Simulation summary

| Compound | Symmetry | Theory | Remark | Result |
|---|---|---|---|---|
| PtGa | P213 | PET-OMAD-S (machine-learned potential) | - | cell volume (Z = 4) 117.7 Å³; volume per atom 14.72 Å³ |
| Heusler Ru2TiSn | - | r²SCAN+D4 | - | unit cell volume 242.9 Å³; number of formula units Z 4 |
| low-temperature GeS2 | Fdd2 | r²SCAN+rVV10 | - | conventional cell volume 1825 Å³; number of atoms in the cell 72 |
| wolframite-type NiMoO4 | P2/c | DFT (PBEsol) | not the ground state | volume of the conventional unit cell 122.7 Å³; number of atoms in the cell 12 |
| NbMo3N4 | P-6m2 | DFT (PBEsol) | - | conventional cell volume (8 atoms) 80.09 Å³ |
| C5H6N2O5 | P-1 | rVV10 | - | unit-cell volume (Z = 2) 328.1 Å³; volume per atom 9.114 Å³ |
| In2CO | R3m | DFT (PBE) | - | unit-cell volume (hexagonal axes) 205.5 Å³; number of formula units Z 3 |
| ScPdZn | P-62m | r2SCAN meta-GGA | - | volume of the unit cell 154.2 Å³; number of atoms in the cell 9; volume per atom 17.13 Å³ |
| Nb2VCN2 | Amm2 | DFT (PBEsol) | - | unit-cell volume 121.6 Å³; number of formula units Z 2 |
| PdCu3 | Cmcm | SG4 | - | volume of the conventional unit cell 197.0 Å³; number of formula units Z 4 |
| In5P2As2Sb | I-4m2 | PET-OMat-S (machine-learned potential) | - | cell volume V (20 atoms) 592.6 Å³ |
| CsKTeI4 | Pmmm | r2SCAN meta-GGA | - | unit cell volume 349.8 Å³; number of atoms in the cell 7 |
| Ag3PTe4 | Pmn21 | r2SCAN meta-GGA | - | unit-cell volume (16 atoms) 485.6 Å³; volume per atom 30.35 Å³ |
| Sc5Co4Fe | P4/mmm | PET-OMat-S (machine-learned potential) | - | unit-cell volume 151.7 Å³; number of atoms in the cell 10 |
| fluorite-type BaBr2 | - | DFT (PBEsol) | - | cell volume 438.3 Å³; number of atoms in the cell 12 |
| Ga5N4P | Imm2 | DFT (PBEsol) | - | cell volume V 256.3 Å³; number of formula units Z 2 |
| La4AsO2 | P3 | r²SCAN+rVV10 | - | cell volume 1819 Å³; number of formula units Z 11; volume per atom 23.62 Å³ |
| In2GaTe4 | R-3m | optB86b-vdW | - | unit cell volume (hexagonal axes) 620.3 Å³; number of atoms in the cell 21 |
| rock-salt InTe | - | r2SCAN meta-GGA | - | cell volume (Z = 4) 241.6 Å³ |
| ZnIn2GeN4 | I-42m | r2SCAN meta-GGA | - | unit cell volume 214.6 Å³; number of formula units Z 2 |
| CuHgSiPS2 | C2/m | HSE06 hybrid DFT | - | unit cell volume 646.6 Å³; number of atoms in the cell 24 |
| O'3-NaNiO2 | - | r²SCAN+U | - | volume of the unit cell (8 atoms) 78.08 Å³ |
| Ca2FePt7P3 | I-4m2 | r2SCAN meta-GGA | - | volume of the unit cell (26 atoms) 433.2 Å³; volume per atom 16.66 Å³ |
| BaCaAsI | Pmm2 | DFT (PBE) | - | volume of the unit cell (Z = 1) 188.2 Å³ |